Q: What does r2SCAN + spin-orbit coupling give for electron transport in fluornatrocoulsellite (AlCaF₁₄Mg₃Na₃)?
A: The Seebeck coefficient at 900 K (doping 1e+18 per cm³) is -561 μV/K, the Seebeck coefficient at 900 K (doping 1e+19 per cm³) is -364 μV/K and the Seebeck coefficient at 900 K (doping 1e+20 per cm³) is -176 μV/K.

Q: What does r2SCAN + spin-orbit coupling give for hole carriers in F₄Pd in Fdd2, No. 43 (remark: The undoped crystal's own electrons and holes change the coefficient by 10 μV/K or more up to 10¹⁹ per cm³ at 900 K, and the second set's often at heavier doping and lower temperature too. Those values hang on the gap, and on giving electrons and holes the same relaxation time. r2SCAN usually makes a gap too narrow. HSE06 gives these bands a gap of 2.97 eV; The holes are so heavy that they may hop rather than move in bands, which the calculation assumes)?
A: The Seebeck coefficient at 900 K (doping 1e+18 per cm³) is 183 μV/K, the Seebeck coefficient at 900 K (doping 1e+19 per cm³) is 653 μV/K, the Seebeck coefficient at 900 K (doping 1e+20 per cm³) is 483 μV/K and the Seebeck coefficient at 900 K (doping 1e+21 per cm³) is 285 μV/K.

Q: What does HSE06 + spin-orbit coupling give for hole carriers in Al₂CaO₆Si in Cc, No. 9 (remark: The holes are so heavy that they may hop rather than move in bands, which the calculation assumes)?
A: The Seebeck coefficient at 900 K (doping 1e+18 per cm³) is 874 μV/K, the Seebeck coefficient at 900 K (doping 1e+19 per cm³) is 676 μV/K, the Seebeck coefficient at 900 K (doping 1e+20 per cm³) is 477 μV/K and the Seebeck coefficient at 900 K (doping 1e+21 per cm³) is 278 μV/K.

Task: estimate the r2SCAN + spin-orbit coupling result for hole carriers in AlInSb₂ in P4̄m2, No. 115 (remark: The undoped crystal's own electrons and holes change the coefficient by 10 μV/K or more up to 10¹⁸ per cm³ at 900 K, and the second set's often at heavier doping and lower temperature too. Those values hang on the gap, and on giving electrons and holes the same relaxation time. r2SCAN usually makes a gap too narrow. HSE06 gives these bands a gap of 1.02 eV).
Answer: Seebeck coefficient at 900 K (doping 1e+18 per cm³) 464 μV/K, Seebeck coefficient at 900 K (doping 1e+19 per cm³) 381 μV/K, Seebeck coefficient at 900 K (doping 1e+20 per cm³) 205 μV/K and Seebeck coefficient at 900 K (doping 1e+21 per cm³) 84 μV/K